Simulation summary

| compound | space group | functional | energy relative to the wurtzite structure [meV/atom] |
|---|---|---|---|
| rocksalt zinc oxide | #225 | PET-OMAD-S+D3(BJ) (machine-learned potential) | 69.49 |